DFT results

Compound & Symmetry & Functional & Result \\
\hline
As$_{2}$TeSe$_{2}$ & R3m, #160 & r²SCAN+rVV10 & bulk-to-shear modulus ratio 1.77; speed of longitudinal sound waves 3.44 km s⁻¹; speed of sound (transverse waves) 1.95 km s⁻¹; Debye sound velocity v$_{D}$ 2.17 km s⁻¹; θ$_{D}$ 222 K; minimum lattice contribution to the thermal conductivity 0.48 W m⁻¹ K⁻¹ \\
Sb$_{2}$Se$_{2}$S & Pnma, #62 & r²SCAN+rVV10 & E$_{form}$ -0.3 eV atom⁻¹ \\